Ba2MgO3 (space group C2/c) by hybrid DFT (HSE06) -> separation of the closest pair of atoms 1.942 Å